Simulation summary

rhombohedral WAu₄ (space group R-3m) | PET-OMat-S (machine-learned potential) | unit-cell volume (hexagonal axes) 261.4 Å³ | number of formula units Z 3
bcc Ni | PBE | volume of the conventional unit cell 22.00 Å³ | number of atoms in the cell 2 | volume per atom 11.00 Å³